Calculated properties

Q: What does GGA-PBEsol give for HgBe5S3Se3 (P3m1)?
A: The Debye temperature from elastic wave velocities is 399.5 K.

Q: What does r2SCAN+rVV10 give for FrCuThS3 (Cmcm, #63)?
A: The electron effective mass along a is 0.54 m_0, the electron effective mass along the c axis is 1.7 m_0 and the electron effective mass along [010] is 1.7 m_0.